NbIr (space group P4/mmm)
functional: PBEsol+SOC
lowest zone-center optical phonon frequency (negative if imaginary): 151.0 1/cm